Ti2PbC (P63/mmc) was studied in DFT (r2SCAN), where its energy above hull equals 0.0 meV/atom, its cohesive energy equals 5.63 eV/atom, its states at Fermi level equals 0.51 per eV per atom, its unenhanced Sommerfeld coefficient equals 4.84 mJ/(mol K²), its density equals 8.39 g/cm³ and its formation energy with spin-orbit coupling equals -0.686 eV/atom. In the lab, it shows a density of 8.55 g/cm³ (theoretical density from lattice parameters). Within DFT (r2SCAN), Na3LiZnTeO6 (C2) is found to have a vibrational entropy (50 K) of 10 J/(mol K), a vibrational entropy (100 K) of 48 J/(mol K), a vibrational entropy (200 K) of 146 J/(mol K), a vibrational entropy (298 K) of 232 J/(mol K), a vibrational entropy (600 K) of 415 J/(mol K) and a vibrational entropy (1000 K) of 562 J/(mol K). cotunnite-type lead bromide (PbBr2) (P = 2 GPa) was studied in DFT (PBEsol), where its lowest optical phonon at the zone centre (negative if imaginary) equals 21.57 cm⁻¹, its mean linear thermal expansion coefficient at 300 K equals 19.70 10⁻⁶/K, its mean Grüneisen parameter at 300 K equals 1.520, its heat capacity at constant pressure at 300 K equals 75.54 J/(mol K) and its entropy at 298.15 K equals 149.49 J/(mol K). Experimentally, PbBr2 (C23, Pnma) at ambient pressure has a standard entropy of 161.4 J/(mol K) (298 K). Experimentally, PbBr2 (Pnma) at ambient pressure has a heat capacity of 80.1 J/(mol K) (298 K). Within harmonic phonons (r2SCAN+U, with PBEsol+U's Born charges), post-spinel magnesium manganite (MgMn2O4) (Pbcm, no. 57) is found to have a ratio of the lowest phonon gap's upper edge to its lower (1 if there is no gap) by r2SCAN+U of 1, a zero-point energy by r2SCAN+U of 67.7 meV per atom, a vibrational entropy at 298 K by r2SCAN+U of 122.5 J/(mol K) and a harmonic heat capacity at 298 K by r2SCAN+U of 133.0 J/(mol K).